Computed values

Q: What does r²SCAN give for a dilute B-for-Si substitution in Nb3Si2 in P4/mbm (remark: with a chemical potential of -0.3 eV for the replaced atom)?
A: The heat of solution with respect to the pure elemental solute is 0.13 eV.